At the DFT-r2SCAN level, F at an interstitial site in O$_{60}$La$_{20}$Al$_{20}$ glass (site average at E$_F$ = E$_v$, μ from the F$_2$ molecule) (remark: the same calculation in HSE06 failed its lab check; a learned potential made the glass) shows a formation energy of the defect with charge 0 of -2.25 eV and a formation energy of the defect with charge -1 of -1.89 eV.